Computed values

compound & symmetry & method & result \\
\hline
Pb$_3$AtBr$_5$ & C2/m & r2SCAN+rVV10 & electrons per atom (filled shells, Pb 6s) 2.0; band centre from the valence band top (filled shells, Pb 6s) -6.93 eV; electrons per atom (filled shells, Pb 6p) 1.4; electrons per atom (filled shells, At 6p) 5.2; band centre from the valence band top (filled shells, At 6p) -1.10 eV; electrons per atom (filled shells, Br 4p) 5.4 \\
C$_{12}$H$_{33}$F$_{12}$N$_6$NaO$_{12}$Si$_2$ & P$\bar{1}$ & r2SCAN+rVV10 & electrons per atom (filled shells, N 2p) 3.8; band centre from the valence band top (filled shells, N 2p) -7.24 eV; electrons per atom (filled shells, H 1s) 0.5; band centre from the valence band top (filled shells, H 1s) -6.31 eV; electrons per atom (filled shells, F 2p) 5.7; band centre from the valence band top (filled shells, F 2p) -3.76 eV \\
C$_4$H$_4$Br$_2$O$_4$ & P2$_1$/c & r2SCAN+rVV10 & electrons per atom (filled shells, C 2p) 2.2; band centre from the valence band top (filled shells, C 2p) -5.60 eV; electrons per atom (filled shells, H 1s) 0.5; band centre from the valence band top (filled shells, H 1s) -6.61 eV; electrons per atom (filled shells, O 2p) 4.6; band centre from the valence band top (filled shells, O 2p) -3.95 eV \\
La6Pt3Ge & P21/m & DFT (r2SCAN) & electrons per atom (filled shells, Ge 4s) 1.4; band centre from the Fermi level (filled shells, Ge 4s) -7.82 eV; electrons per atom (filled shells, Ge 4p) 3.0; band centre from the Fermi level (filled shells, Ge 4p) -1.57 eV \\
hafnium rhodium palladium boride (Hf$_2$Rh$_4$Pd$_2$B) & I4/mmm & DFT (r2SCAN) & electrons per atom (filled shells, B 2p) 2.4; band centre from the Fermi level (filled shells, B 2p) -5.02 eV \\
Eu$_3$Ni$_4$Ga$_4$ intermetallic & I$\bar{4}$3m & DFT (r2SCAN) & electrons per atom (filled shells, Ga 4s) 1.2; band centre from the Fermi level (filled shells, Ga 4s) -6.53 eV; electrons per atom (filled shells, Ga 4p) 2.2; band centre from the Fermi level (filled shells, Ga 4p) -2.38 eV \\
La2ZnGe3 & Fmmm & DFT (r2SCAN) & electrons per atom (filled shells, Ge 4s) 1.3; band centre from the Fermi level (filled shells, Ge 4s) -9.17 eV; electrons per atom (filled shells, Ge 4p) 2.9; band centre from the Fermi level (filled shells, Ge 4p) -3.25 eV \\
rubidium calcium tin oxide (Rb$_2$CaSnO$_4$) & I$\bar{4}$ & DFT (r2SCAN) & electrons per atom (filled shells, Rb 4p) 6.0; band centre from the valence band top (filled shells, Rb 4p) -9.27 eV; electrons per atom (filled shells, Sn 5s) 0.9; band centre from the valence band top (filled shells, Sn 5s) -7.18 eV; electrons per atom (filled shells, Sn 5p) 1.0; band centre from the valence band top (filled shells, Sn 5p) -2.05 eV \\
In6Ga3Br14 & P3 & r2SCAN+rVV10 & electrons per atom (filled shells, In 5s) 1.9; band centre from the valence band top (filled shells, In 5s) -3.02 eV; electrons per atom (filled shells, In 5p) 0.8; electrons per atom (filled shells, Ga 4s) 1.1; band centre from the valence band top (filled shells, Ga 4s) -7.32 eV; electrons per atom (filled shells, Ga 4p) 1.5 \\
CeRuSi3 & I4mm & DFT (r2SCAN) & electrons per atom (filled shells, Ce 5d) 2.4; band centre from the Fermi level (filled shells, Ce 5d) -3.14 eV; electrons per atom (filled shells, Ce 4f) 1.1; band centre from the Fermi level (filled shells, Ce 4f) -0.57 eV; electrons per atom (filled shells, Ru 4d) 7.6; band centre from the Fermi level (filled shells, Ru 4d) -2.85 eV \\
C$_3$H$_9$F$_5$OSiTe & P2$_1$/c & r2SCAN+rVV10 & electrons per atom (filled shells, H 1s) 0.8; band centre from the valence band top (filled shells, H 1s) -4.63 eV; electrons per atom (filled shells, Si 3p) 1.6; band centre from the valence band top (filled shells, Si 3p) -3.70 eV; electrons per atom (filled shells, C 2p) 3.7; band centre from the valence band top (filled shells, C 2p) -2.19 eV \\
barium gallium nitride (Ba$_3$Ga$_2$N$_4$) & Pnna & DFT (r2SCAN) & electrons per atom (filled shells, N 2p) 4.5; band centre from the valence band top (filled shells, N 2p) -1.53 eV \\
Sr2GaSnS5 & Cmc21 & DFT (r2SCAN) & electrons per atom (filled shells, Ga 4s) 1.0; band centre from the Fermi level (filled shells, Ga 4s) -8.57 eV; electrons per atom (filled shells, Ga 4p) 1.7; electrons per atom (filled shells, Sn 5s) 1.6; band centre from the Fermi level (filled shells, Sn 5s) -6.51 eV; electrons per atom (filled shells, Sn 5p) 1.8 \\
potassium neptunium tantalum oxide (K$_2$NpTa$_3$O$_{12}$) & R$\bar{3}$m & DFT (r2SCAN) & electrons per atom (filled shells, Ta 5d) 2.3; band centre from the valence band top (filled shells, Ta 5d) -3.54 eV; electrons per atom (filled shells, O 2p) 4.8; band centre from the valence band top (filled shells, O 2p) -2.27 eV \\
KNa2CuF6 & P21/c & DFT (r2SCAN) & electrons per atom (filled shells, K 3p) 6.0; band centre from the valence band top (filled shells, K 3p) -10.06 eV; electrons per atom (filled shells, Cu 3d) 8.7; band centre from the valence band top (filled shells, Cu 3d) -3.06 eV; electrons per atom (filled shells, F 2p) 5.7; band centre from the valence band top (filled shells, F 2p) -1.76 eV \\
Pt$_2$TiGa intermetallic & Pmmn & DFT (r2SCAN) & electrons per atom (filled shells, Ga 4p) 2.5; band centre from the Fermi level (filled shells, Ga 4p) -4.28 eV \\
Ti3PdC & Cmcm & DFT (r2SCAN) & electrons per atom (filled shells, Ti 3d) 2.8; band centre from the Fermi level (filled shells, Ti 3d) -1.95 eV; electrons per atom (filled shells, Pd 4d) 9.2; band centre from the Fermi level (filled shells, Pd 4d) -3.88 eV; electrons per atom (filled shells, C 2p) 3.4; band centre from the Fermi level (filled shells, C 2p) -3.46 eV \\
CsO$_8$ & C2/m & DFT (r2SCAN) & electrons per atom (filled shells, Cs 5p) 6.0; band centre from the Fermi level (filled shells, Cs 5p) -8.57 eV; electrons per atom (filled shells, O 2p) 3.9; band centre from the Fermi level (filled shells, O 2p) -6.39 eV \\
Rb2NaMgF6 & Fm-3m & DFT (r2SCAN) & electrons per atom (filled shells, Rb 4p) 6.0; band centre from the Fermi level (filled shells, Rb 4p) -6.55 eV; electrons per atom (filled shells, F 2p) 5.7; band centre from the Fermi level (filled shells, F 2p) -0.98 eV \\
C$_{14}$H$_{30}$N$_2$O$_{14}$ & P$\bar{1}$ & r2SCAN+rVV10 & electrons per atom (filled shells, N 2p) 3.3; band centre from the valence band top (filled shells, N 2p) -6.98 eV \\
calcium zirconium tantalum nitride (Ca$_2$ZrTaN$_4$) & P2/m & DFT (r2SCAN) & electrons per atom (filled shells, Zr 4d) 2.2; band centre from the Fermi level (filled shells, Zr 4d) -4.62 eV; electrons per atom (filled shells, Ta 5d) 2.9; band centre from the Fermi level (filled shells, Ta 5d) -4.88 eV; electrons per atom (filled shells, N 2p) 4.4; band centre from the Fermi level (filled shells, N 2p) -4.31 eV \\
rhodium platinum zinc silicide (RhPtZn$_4$Si$_2$) & P$\bar{6}$m2 & DFT (r2SCAN) & electrons per atom (filled shells, Rh 4d) 8.6; band centre from the Fermi level (filled shells, Rh 4d) -3.73 eV; electrons per atom (filled shells, Pt 5d) 9.1; band centre from the Fermi level (filled shells, Pt 5d) -5.22 eV; electrons per atom (filled shells, Zn 3d) 10; band centre from the Fermi level (filled shells, Zn 3d) -8.06 eV \\
Ta$_5$Ru intermetallic & C2/m & DFT (r2SCAN) & electrons per atom (filled shells, Ta 5d) 4.0; band centre from the Fermi level (filled shells, Ta 5d) -2.05 eV; electrons per atom (filled shells, Ru 4d) 7.3; band centre from the Fermi level (filled shells, Ru 4d) -2.91 eV \\
C$_{15}$H$_9$F$_5$N$_2$O$_3$ & P$\bar{1}$ & r2SCAN+rVV10 & electrons per atom (filled shells, C 2p) 2.5; band centre from the valence band top (filled shells, C 2p) -4.95 eV; electrons per atom (filled shells, H 1s) 0.6; band centre from the valence band top (filled shells, H 1s) -4.92 eV; electrons per atom (filled shells, O 2p) 4.5; band centre from the valence band top (filled shells, O 2p) -3.15 eV \\
Ba5Sb3Cl & P63/mcm & r2SCAN+rVV10 & electrons per atom (filled shells, Cl 3p) 5.8; band centre from the valence band top (filled shells, Cl 3p) -5.67 eV \\
lanthanum platinum silver germanide (La$_2$PtAgGe$_4$) & Amm2 & DFT (r2SCAN) & electrons per atom (filled shells, Ag 4d) 9.7; band centre from the Fermi level (filled shells, Ag 4d) -5.77 eV; electrons per atom (filled shells, Ge 4s) 1.4; band centre from the Fermi level (filled shells, Ge 4s) -8.80 eV; electrons per atom (filled shells, Ge 4p) 2.8; band centre from the Fermi level (filled shells, Ge 4p) -3.23 eV \\
CaNb(PO4)2 & C2/m & DFT (r2SCAN) & electrons per atom (filled shells, Nb 4d) 2.8; band centre from the valence band top (filled shells, Nb 4d) -5.00 eV; electrons per atom (filled shells, P 3p) 1.0; band centre from the valence band top (filled shells, P 3p) -7.74 eV; electrons per atom (filled shells, O 2p) 5.0; band centre from the valence band top (filled shells, O 2p) -5.55 eV \\
titanium aluminum boride (Ti$_3$AlB$_4$) & Pmmm & DFT (r2SCAN) & electrons per atom (filled shells, Ti 3d) 2.9; band centre from the Fermi level (filled shells, Ti 3d) -2.76 eV; electrons per atom (filled shells, Al 3p) 2.2; band centre from the Fermi level (filled shells, Al 3p) -3.83 eV; electrons per atom (filled shells, B 2p) 2.6; band centre from the Fermi level (filled shells, B 2p) -4.85 eV \\
ScMgRhIn3 & Pmma & DFT (r2SCAN) & electrons per atom (filled shells, Sc 3d) 1.8; band centre from the Fermi level (filled shells, Sc 3d) -1.82 eV; electrons per atom (filled shells, Rh 4d) 8.6; band centre from the Fermi level (filled shells, Rh 4d) -2.52 eV; electrons per atom (filled shells, In 5s) 1.2; band centre from the Fermi level (filled shells, In 5s) -6.09 eV \\
TiIrAu intermetallic & C2/m & DFT (r2SCAN) & electrons per atom (filled shells, Ti 3d) 2.9; band centre from the Fermi level (filled shells, Ti 3d) -2.57 eV; electrons per atom (filled shells, Ir 5d) 7.9; band centre from the Fermi level (filled shells, Ir 5d) -3.44 eV; electrons per atom (filled shells, Au 5d) 9.6; band centre from the Fermi level (filled shells, Au 5d) -5.00 eV \\
CrAu$_8$ intermetallic & I4/mmm & DFT (r2SCAN) & electrons per atom (filled shells, Cr 3d) 5.0; band centre from the Fermi level (filled shells, Cr 3d) -1.50 eV; electrons per atom (filled shells, Au 5d) 9.8; band centre from the Fermi level (filled shells, Au 5d) -4.41 eV \\
cesium lithium arsenide (CsLiAs) & C2/m & r2SCAN+rVV10 & electrons per atom (filled shells, Cs 5p) 5.9; band centre from the valence band top (filled shells, Cs 5p) -10.06 eV; electrons per atom (filled shells, As 4s) 1.7; band centre from the valence band top (filled shells, As 4s) -9.76 eV; electrons per atom (filled shells, As 4p) 4.4; band centre from the valence band top (filled shells, As 4p) -1.68 eV \\